First-principles data

YZr4N5 [R-3m] by DFT-r2SCAN → unit cell volume (hexagonal axes, Z = 3) 374.4 Å³
Pt3W2Nb [P4/mmm] by DFT-r2SCAN → unit cell volume (6 atoms) 93.33 Å³
magnesium oxide (MgO) [Pm-3n] by PBE+D3(BJ) → unit cell volume 180.9 Å³, number of atoms in the cell 12
GeSi2C2Sn [Cm] by DFT-PBEsol → unit cell volume 362.8 Å³, number of atoms in the cell 24
Cd3Nb [Pm-3m] by DFT-HSE06 → unit cell volume 78.33 Å³, number of formula units Z 1
Al2LuLaO6 [Fm-3m] by DFT-PBEsol → unit cell volume 410.9 Å³, number of atoms in the cell 40
ZrHf3O8 [C2/m] by GAM → unit cell volume 308.0 Å³, number of formula units Z 2, volume per atom 12.83 Å³
InZr2N [Cmcm] by DFT-PBEsol → unit cell volume 268.5 Å³, number of atoms in the cell 16